DFT results

At the r²SCAN level, HfTi2Nb4Mo in R-3m shows an average volume per atom of 18 Å³ per atom.